DFT results

With SevenNet-l3i5 (machine-learned potential), we obtain for TlK₂RbCl₄ [P2/m] a volume of the conventional unit cell (8 atoms) of 275.0 Å³ and a volume per atom of 34.38 Å³.
With EAM (force field), we obtain for AlCuCoTi [Pmm2] (remark: doubtful: it relaxed to a cell whose proportions differ from the given one's by over 8%) a volume of the conventional unit cell of 57.09 Å³ and a number of atoms in the cell of 4.